With PBEsol+DMFT, we obtain for NbSiAs (space group P4/nmm) a largest lasting moment of a d shell in the paramagnet of 0.000 μB, a largest instantaneous moment of a d shell of 1.702 μB and a mass enhancement of the quasiparticles of 1.057.

With PBEsol+DMFT, we obtain for full-Heusler Co$_2$MnSb a largest lasting moment of a d shell in the paramagnet of 3.601 μB and a largest instantaneous moment of a d shell of 3.736 μB.

Calculations on InNb$_2$Ti (space group No. 131) with PBEsol+DMFT yield a largest lasting moment of a d shell in the paramagnet of 0.316 μB, a largest instantaneous moment of a d shell of 1.765 μB and a mass enhancement of the quasiparticles of 1.208.

Calculations on molybdenum(IV) selenide (space group No. 187) with PBEsol+DMFT yield a largest lasting moment of a d shell in the paramagnet of 0.075 μB and a largest instantaneous moment of a d shell of 1.748 μB.

With PBEsol+DMFT, we obtain for AuRuSc$_2$ (space group No. 225) a largest lasting moment of a d shell in the paramagnet of 0.078 μB, a largest instantaneous moment of a d shell of 1.442 μB and a mass enhancement of the quasiparticles of 1.052.

Calculations on Mo$_3$N (space group No. 167) with PBEsol+DMFT yield a largest lasting moment of a d shell in the paramagnet of 0.082 μB, a largest instantaneous moment of a d shell of 1.769 μB and a mass enhancement of the quasiparticles of 1.138.

With PBEsol+DMFT, we obtain for PtCoLa (space group No. 74) a largest lasting moment of a d shell in the paramagnet of 0.567 μB, a largest instantaneous moment of a d shell of 1.537 μB and a mass enhancement of the quasiparticles of 1.869.

Calculations on Ga substituting for Sn in Nb6FeSn2 (space group P31m) (1 in 6) with PBEsol+DMFT yield a largest lasting moment of a d shell in the paramagnet of 0.183 μB and a largest instantaneous moment of a d shell of 1.790 μB.